Computed values

According to r2SCAN, harmonic, B4 Hf3 Re1 Ta1 W1 [Pm] has a ratio of the upper to the lower edge of the first phononic band gap (r2SCAN, 1 if gapless) of 2.18, a vibrational zero-point energy at the r²SCAN level of 57.9 meV atom⁻¹ and a r2SCAN phonon entropy Sph(298 K) of 225 J/(mol K).